DFT results

Compound; Symmetry; Method; Result
PbF3; Fm-3m; DFT-r2SCAN; "unit cell volume (32 atoms) 728.0 Å³; volume per atom 22.75 Å³"
La2Sn2Te; R-3m; DFT-r2SCAN; "unit cell volume (hexagonal axes, 15 atoms) 487.2 Å³; volume per atom 32.48 Å³"